Simulation summary

Crystal	Space group	Case	Theory	Remark	Result
Zn3NCl2I	Pm, No. 6	-	r2SCAN	-	conduction-band effective mass 0.29 m0
copper selenite	C2/m, No. 12	-	r2SCAN+SOC	-	Cu orbital moment for magnetization along the b axis 0.028 μB; orbital moment per Cu atom for M ∥ [−0.19 0 1] 0.028 μB
Sr6As3N	P21/c	-	r2SCAN+rVV10	-	bulk modulus divided by modulus of rigidity 2.06; longitudinal acoustic velocity 4.10 km/s; vt 2.22 km/s; average sound velocity 2.48 km/s; Debye temp. 237 K; κ_min 0.49 W m-1 K-1
Hf2GaN	P6_3/mmc, No. 194	[1-100] axis strained uniaxially by +0.5%	WC	-	DOS within ~0.2 eV of EF 0.302 states/eV per atom
Cu3Ni4ZrO12	Im-3, No. 204	-	r2SCAN+U	-	volume dependence of the magnetic moment, ∂ln m/∂ln V 1.04; bulk modulus of elasticity 222 GPa
a-Ta16.5Ti11Si3.1O69.4	-	-	r2SCAN+rVV10	a learned potential made the glass	average Born effective charge of O -2.49 e; average Born effective charge of Si 4.11 e; average Born effective charge of Ta 6.34 e; average Born effective charge of Ti 5.04 e
Co2ZnSi	P-6m2, No. 187	-	r2SCAN	-	density 7.64 g/cc; decomposition energy (negative if stable) 160 meV atom⁻¹; cohesion energy 4.01 eV/atom; density of states at the Fermi energy 0.48 per eV per atom
Ti4InN(0 1 0) slab	Cmcm, No. 63	outermost layer half a layer of Ti, subsurface TiInN	r2SCAN	-	μ_loc (topmost Ti atoms) 0.69 μB
SnCdSeTe	P4mm, No. 99	-	HSE06	-	formation energy per atom -0.41 eV/atom
CsHg2Cl2	P4/mmm	-	r2SCAN+rVV10	-	calculated bandgap 0.00 eV
WFe2Ni6	C2/m, No. 12	-	r2SCAN	-	magnitude of the W spin magnetic moment with spin-orbit coupling 0.42 μB; magnitude of the Fe spin magnetic moment with spin-orbit coupling 2.77 μB; net spin moment μS from a spin-orbit calculation 7.17 μB per formula unit
RbBeCl3	Cmc2_1, No. 36	-	r2SCAN+rVV10	-	E(VB) − E(VB−1) 0.00 eV
Ba2MoZnN	P4/mmm, No. 123	-	r2SCAN	-	net magnetization 0.43 Bohr magnetons per atom
phosphonium bromide	P4/nmm, No. 129	two-dimensional structure, layer count 1	r2SCAN+D3(BJ)	-	cleaving energy 0.57 J/m^2
C5H14AsF3O2P2	P-1, No. 2	-	r2SCAN+rVV10 shifted to the HSE06 gap	-	refractive index at 589 nm in a direction 29° from the a axis 1.62; refractive index n at 39° from [010] (λ = 589 nm) 1.65; principal index of refraction at λ = 589 nm with vibration direction 23° from c 1.66
Co2Ni3Ir	Cmmm	-	r2SCAN	-	minimum Co–Co interatomic distance 2.44 Å; minimum Ni–Ni interatomic distance 2.45 Å; NN Co–Ir separation 2.52 Å
Rb2AgCuF6	Fm-3m, No. 225	-	r2SCAN+U	-	energy above hull (E_hull) 14 meV atom⁻¹; density 4.99 g/cc
Cs3Y2(NH2)9(11-20) slab	R-3c, No. 167	outermost layer 2 H, subsurface 2 H and 2 Cs	r2SCAN	-	surface energy γ 0.11 J/m^2
ordered In0.25Al0.75Sb	P-43m, No. 215	cerium on the indium site, optimal growth conditions for forming the defect	r2SCAN+rVV10 with HSE06 band edges	-	E_form at the VBM (q = +2) 2.89 eV; E_form at the VBM (q = +1) 2.52 eV; E_form at the VBM (q = 0) 2.55 eV; E_form at the VBM (q = -2) 5.58 eV; E_form at the VBM (q = -3) 7.98 eV
Au2InBi	Pmmn	-	r2SCAN	-	EFG tensor eigenvalue Vzz for In 5.37 ×10²¹ V/m²; In quadrupolar asymmetry parameter ηQ 0.55; abs(CQ) for In 100 MHz; highest In NQR frequency 16.3 MHz; EFG tensor eigenvalue Vzz for Bi -13.6 ×10²¹ V/m²; Bi quadrupolar asymmetry parameter ηQ 0.28
hexagonal osmium monoboride(10-10) slab	-	-	r2SCAN	-	surface energy γ 3.15 J/m^2
La5Al2Ge	I4/mcm, No. 140	-	r2SCAN	-	Drude plasma frequency 1.93 eV; root mean square (RMS) electron velocity on the Fermi surface 2.34 ×10⁵ m/s; resistivity–mean free path product (ρλ) 33.4 ×10⁻¹⁶ Ω m²; lowest Drude plasma frequency 1.63 eV; maximum plasma energy ħω_p 2.42 eV; resistivity scaling figure of merit ρλ for the best axis 22.9 ×10⁻¹⁶ Ω m²
chromium(II) chloride	Pnnm, No. 58	-	r2SCAN-L	in its own antiferromagnetic order	net magnetization 0.00 Bohr magnetons per atom
Fe4Al3(0 0 1) slab	I4/mmm, No. 139	9.8 Å thick	HSE06	doubtful: it includes the strain energy of another functional's geometry	surface energy γ 1.16 J/m^2